thiospinel FeCo2S4, at 300 K
functional: DFT-r2SCAN
lattice contribution to the thermal conductivity: 15 W/(m K)
lattice thermal conductivity κl in the absence of isotopic disorder: 15 W/(m K)
lattice thermal conductivity of a polycrystal with 100 nm grains: 8.2 W/(m K)
lattice component of thermal diffusivity: 6.5 mm²/s
constant-volume heat capacity: 2.34 MJ/(m³ K)
heat-capacity-weighted relative anharmonic linewidth (% of phonon frequency): 0.62

Ga2SiSe (I-42d, No. 122), at 600 K
functional: DFT-r2SCAN
lattice thermal conductivity along the a axis: 5.4 W/(m K)
lattice thermal conductivity along [010]: 5.4 W/(m K)
lattice thermal conductivity along the c axis: 5.0 W/(m K)

Y4OsBr4 (C2/c), at 600 K
functional: r2SCAN+rVV10
lattice contribution to the thermal conductivity: 0.93 W/(m K)
lattice thermal conductivity κl in the absence of isotopic disorder: 0.93 W/(m K)
lattice thermal conductivity of a polycrystal with 100 nm grains: 0.79 W/(m K)
lattice component of thermal diffusivity: 0.64 mm²/s
constant-volume heat capacity: 1.45 MJ/(m³ K)
heat-capacity-weighted relative anharmonic linewidth (% of phonon frequency): 4.1

SnIn2MgO6 (R3, No. 146), at 300 K
functional: DFT-r2SCAN
lattice thermal conductivity along the a axis: 11 W/(m K)
lattice thermal conductivity along [010]: 11 W/(m K)
lattice thermal conductivity along the c axis: 11 W/(m K)

olivine-type GaYCaO4 (Pnma, No. 62), at 300 K
functional: DFT-r2SCAN
lattice contribution to the thermal conductivity: 9.7 W/(m K)
lattice thermal conductivity κl in the absence of isotopic disorder: 9.9 W/(m K)
lattice thermal conductivity of a polycrystal with 100 nm grains: 5.6 W/(m K)
lattice component of thermal diffusivity: 4.2 mm²/s
constant-volume heat capacity: 2.33 MJ/(m³ K)
heat-capacity-weighted relative anharmonic linewidth (% of phonon frequency): 1.5

SiP2O7 (P21/c), at 300 K
functional: DFT-r2SCAN
lattice contribution to the thermal conductivity: 22 W/(m K)
lattice thermal conductivity κl in the absence of isotopic disorder: 22 W/(m K)
lattice thermal conductivity of a polycrystal with 100 nm grains: 12 W/(m K)
lattice component of thermal diffusivity: 8.7 mm²/s
constant-volume heat capacity: 2.53 MJ/(m³ K)
heat-capacity-weighted relative anharmonic linewidth (% of phonon frequency): 0.68

Cr3AlMn2Se8 (R-3m, No. 166), at 300 K
functional: DFT-r2SCAN
lattice contribution to the thermal conductivity: 9.6 W/(m K)
lattice thermal conductivity κl in the absence of isotopic disorder: 9.9 W/(m K)
lattice thermal conductivity of a polycrystal with 100 nm grains: 4.8 W/(m K)
lattice component of thermal diffusivity: 5.4 mm²/s
constant-volume heat capacity: 1.78 MJ/(m³ K)
heat-capacity-weighted relative anharmonic linewidth (% of phonon frequency): 0.70

ZrCu2Sr2S5 (C2/m, No. 12), at 300 K
functional: DFT-r2SCAN
lattice contribution to the thermal conductivity: 1.9 W/(m K)
lattice thermal conductivity κl in the absence of isotopic disorder: 1.9 W/(m K)
lattice thermal conductivity of a polycrystal with 100 nm grains: 1.5 W/(m K)
lattice component of thermal diffusivity: 1.0 mm²/s
constant-volume heat capacity: 1.86 MJ/(m³ K)
heat-capacity-weighted relative anharmonic linewidth (% of phonon frequency): 4.1

Cr2P3O11 (C2/c, No. 15), at 600 K
functional: r2SCAN+U
lattice thermal conductivity along the a axis: 2.6 W/(m K)
lattice thermal conductivity along [010]: 2.4 W/(m K)
lattice thermal conductivity along the c axis: 3.3 W/(m K)

zirconium(IV) oxide (Pnma, No. 62), at 600 K
functional: DFT-r2SCAN
lattice contribution to the thermal conductivity: 7.3 W/(m K)
lattice thermal conductivity κl in the absence of isotopic disorder: 7.3 W/(m K)
lattice thermal conductivity of a polycrystal with 100 nm grains: 5.3 W/(m K)
lattice component of thermal diffusivity: 2.3 mm²/s
constant-volume heat capacity: 3.20 MJ/(m³ K)
heat-capacity-weighted relative anharmonic linewidth (% of phonon frequency): 3.6

CaSe2 (I4/mcm, No. 140), at 300 K
functional: DFT-r2SCAN
lattice thermal conductivity along the a axis: 3.5 W/(m K)
lattice thermal conductivity along [010]: 3.5 W/(m K)
lattice thermal conductivity along the c axis: 2.8 W/(m K)

FeMnLiO4 (Imma, No. 74), at 300 K
functional: r2SCAN+U
lattice thermal conductivity along the a axis: 22 W/(m K)
lattice thermal conductivity along [010]: 18 W/(m K)
lattice thermal conductivity along the c axis: 19 W/(m K)

Te2O3F2 (P-1, No. 2), at 300 K
functional: r2SCAN+rVV10
lattice contribution to the thermal conductivity: 2.8 W/(m K)
lattice thermal conductivity κl in the absence of isotopic disorder: 2.8 W/(m K)
lattice thermal conductivity of a polycrystal with 100 nm grains: 2.2 W/(m K)
lattice component of thermal diffusivity: 1.2 mm²/s
constant-volume heat capacity: 2.35 MJ/(m³ K)
heat-capacity-weighted relative anharmonic linewidth (% of phonon frequency): 2.2

rock salt tantalum(IV) carbide, at 600 K
functional: DFT-r2SCAN
remark: metallic, and in good metals electrons carry most of the heat; by r2SCAN, their part is 38 W/(m K) at 300 K; the lattice part leaves out scattering by electrons, so may be too high
lattice contribution to the thermal conductivity: 42 W/(m K)
lattice thermal conductivity κl in the absence of isotopic disorder: 43 W/(m K)
lattice thermal conductivity of a polycrystal with 100 nm grains: 23 W/(m K)
lattice component of thermal diffusivity: 12 mm²/s
constant-volume heat capacity: 3.42 MJ/(m³ K)
heat-capacity-weighted relative anharmonic linewidth (% of phonon frequency): 0.97

Zn2GeS4 (I-42m, No. 121), at 300 K
functional: DFT-r2SCAN
lattice thermal conductivity along the a axis: 10 W/(m K)
lattice thermal conductivity along [010]: 10 W/(m K)
lattice thermal conductivity along the c axis: 17 W/(m K)

Ga2MnTe3S (P1, No. 1), at 300 K
functional: r2SCAN+rVV10
lattice thermal conductivity along the a axis: 4.6 W/(m K)
lattice thermal conductivity along [010]: 4.5 W/(m K)
lattice thermal conductivity along the c axis: 5.7 W/(m K)